Ag2Te3 (space group Immm)
functional: r²SCAN+rVV10
orbital-resolved DOS at E_F for Ag 4d (eV⁻¹ per Ag atom): 0.037
orbital-resolved DOS at E_F for Te 5s (eV⁻¹ per Te atom): 0.025
orbital-resolved DOS at E_F for Te 5p (eV⁻¹ per Te atom): 0.35